{"compound": "Hf3Ti2N5", "space_group": "I4/mmm", "system": "(001) surface, 11.0 Å film", "method": "HSE06", "computed band gap Eg [eV]": 0.00}
{"compound": "Zn₂GePbP₄", "space_group": "No. 82", "method": "PBE0", "computed band gap Eg [eV]": 1.72}
{"compound": "(110)-oriented Co₇Ga surface", "space_group": "No. 225", "system": "terminated by half a plane of Co over Co₃Ga", "method": "r²SCAN", "E_vac − EF [eV]": 4.53}
{"compound": "(001)-oriented TbScGe surface", "space_group": "No. 139", "system": "7.7 Å thick layer", "method": "PBEsol", "E_vac − EF [eV]": 2.44}
{"compound": "K₁₀Be₄O₉", "space_group": "No. 2", "method": "r²SCAN+SOC", "energy separation of the spin-split valence bands [meV]": 0.00, "VB spin-splitting coefficient α [eV Å]": 0.00, "spin splitting of the conduction band [meV]": 0.00, "conduction band spin splitting parameter αc [eV Å]": 0.00}
{"compound": "Zr₆ON₄H₂", "space_group": "No. 166", "method": "r²SCAN", "formation energy per atom [eV atom⁻¹]": -1.74}
{"compound": "Bi₄O₇", "space_group": "No. 2", "system": "ε_biax = +1.5% in the (100) plane", "method": "PBEsol", "remark": "doubtful", "static relative permittivity": 41.1}
{"compound": "MgMnVF₆", "space_group": "No. 102", "method": "r²SCAN+U", "Pugh's ratio B/G": 2.84, "vl [km/s]": 6.36, "shear wave velocity [km/s]": 3.12, "average sound speed v_avg [km/s]": 3.50, "θ_Debye [K]": 453, "theoretical minimum κL [W/(m K)]": 1.3}
{"compound": "Rh₂PtIn", "space_group": "No. 119", "method": "r²SCAN", "nearest-neighbour bond length d(Rh–In) [angstrom]": 2.79, "nearest-neighbour bond length d(Rh–Pt) [angstrom]": 2.79, "dNN(Rh–Rh) [angstrom]": 2.79}
{"compound": "Sc₃CoZn", "space_group": "No. 69", "method": "r²SCAN", "average volume per atom [Å³/atom]": 18.5}
{"compound": "Ta₂V₃Cr", "space_group": "No. 166", "method": "r²SCAN", "free-carrier plasma energy without interband screening [eV]": 3.28, "unscreened plasma energy (minimum over polarisation directions) [eV]": 3.17, "energy of the lowest plasmon mode [eV]": 21.17, "solar absorptance at zero transmittance [%]": 39, "daylight transmission at 10 nm thickness [%]": 11, "hyperbolic window width [eV]": 0.00}
{"compound": "MgYAl4", "space_group": "P-3m1", "system": "Sn substituting for Mg, 1 in 6", "method": "PET-OMAD-S (machine-learned potential)", "substitution energy [eV]": 0.22}